DFT results

Q: What does r2SCAN give for HMg2Pd2 (space group Cmce)?
A: The total spin moment per formula unit is 0.00 μB.

Task: estimate the HSE06+D3 result for BiLaO2Te (space group Cmcm).
Answer: total spin moment per formula unit 0.00 μB

Q: What does HSEsol give for AlCo2Cu2Ir (space group Imm2) (remark: another spin order may be lower)?
A: The total spin moment per formula unit is 4.75 μB.

Task: estimate the r2SCAN result for Co4GaGe3 (space group R3).
Answer: total spin moment per formula unit 3.00 μB